Computed values

Zn₈TeSe₇ (space group F4̄3m, #216) | AMSET (on r2SCAN's bands) | mobility of electrons in the photodiode: 468.7 cm²/(V s) | mobility of holes in the photodiode: 45.4 cm²/(V s)